Ni₂InSb (space group Pmn2₁, No. 31) | PET-MAD-S 1.6 (machine-learned potential) | unit cell volume 129.1 Å³ | number of formula units Z 2 | volume per atom 16.14 Å³
Nb₂CN (space group P4/mmm, No. 123) | LAK | cell volume 46.07 Å³ | number of formula units Z 1
RuRhPt₂Al₄ (space group P4mm, No. 99) | SOGGA11 | conventional cell volume 111.5 Å³ | number of atoms in the cell 8
ReC2 (space group P63/mmc) | DFT (PBEsol) | unit cell volume 57.11 Å³ | number of atoms in the cell 6
TaCrW (space group P4̄m2, No. 115) | DFT (r2SCAN) | unit-cell volume (Z = 4) 186.2 Å³
Sc₂In₂AlN₅ (space group C2/m, No. 12) | DFT (r2SCAN) | unit-cell volume 226.2 Å³ | number of atoms in the cell 20
Zn₃NiTe₅ (space group Cmcm, No. 63) | r²SCAN+rVV10 | conventional cell volume 1012 Å³ | number of formula units Z 4
Sb₂SnSe₅ (space group P1, No. 1) | rVV10 | conventional cell volume (Z = 1) 266.1 Å³
Mg₅CuHg₃ (space group I4mm, No. 107) | DFT (r2SCAN) | unit-cell volume 351.7 Å³ | number of formula units Z 2 | volume per atom 19.54 Å³
Ga2PAs (space group R-3m) | PET-OMat-S (machine-learned potential) | unit cell volume (hexagonal axes) 220.4 Å³ | number of formula units Z 3
Ba₂YVO₆ (space group Fm3̄m, No. 225) | DFT (r2SCAN) | conventional cell volume (Z = 4) 562.4 Å³
K₄CrSe₂Cl₃ (space group R3̄m, No. 166) | r²SCAN+rVV10 | volume of the conventional unit cell (hexagonal axes, Z = 6) 1587 Å³
ZnIn2Te4 (space group I-4) | r²SCAN+rVV10 | unit cell volume 470.1 Å³ | number of formula units Z 2
ZrIr₂Zn (space group P4/mmm, No. 123) | HSE12s | unit cell volume 61.52 Å³ | number of formula units Z 1 | volume per atom 15.38 Å³
Sc₂Co₃In (space group P6₃/mmc, No. 194) | DFT (r2SCAN) | cell volume V (Z = 2) 191.3 Å³
VMoNi₁₄ (space group Imm2, No. 44) | HSE03 | volume of the conventional unit cell 346.0 Å³ | number of formula units Z 2